Simulation summary

We ran GGA-PBEsol on RhV (#10) (-1% equibiaxial strain in (001)) (remark: without LO-TO splitting) and found that its highest Γ-point phonon frequency is 305 1/cm.
When CSnZr2 (P63/mmc) is measured, a = 3.36, c = 14.6 Å. When CSnZr₂ MAX phase is calculated with optB88-vdW, the cell parameter a is 3.385 angstrom and the lattice parameter c is 14.610 angstrom.
When Ca₂Ga₅Pd₅ (#47) is calculated with r²SCAN, the calculated energy band gap is 0.00 eV.
When AgIn₁₁Sr (#12) is calculated with r²SCAN, the unscreened plasma frequency is 4.88 eV, the root-mean-square Fermi velocity is 8.17 ×10⁵ m/s, the ρλ is 18.2 ×10⁻¹⁶ Ω m², the lowest Drude plasma frequency is 4.65 eV, the largest principal plasma frequency is 5.19 eV and the ρλ along the most favorable axis is 16.3 ×10⁻¹⁶ Ω m².
When LaPd4Ga2 (P42/mnm) is calculated with r²SCAN, the ρλ along the worst axis is 25.0 ×10⁻¹⁶ Ω m².
When GeS₄Sb₂ (#166) (-1% equibiaxial strain in (0001)) is calculated with r2SCAN+rVV10, the elastic strain energy is 1.749 meV/atom and the average in-plane stress (tensile positive) is -1.231 GPa.
When Ni on As's site in SrAs2O6 (P-31m) (in the growth that favours it most) is calculated with r2SCAN with HSE06 band edges, the formation energy (charge 0, Fermi level at VBM) is 2.61 eV, the formation energy (charge -1, Fermi level at VBM) is 4.61 eV, the formation energy (charge -2, Fermi level at VBM) is 9.03 eV and the formation energy (charge -3, Fermi level at VBM) is 14.20 eV.
We ran PET-OMat-S (machine-learned potential) on AgCdCuGeS₂Te₂ (#5) and found that its frequency of the lowest Γ-point optical mode (negative values denote imaginary frequencies) is 30.69 1/cm.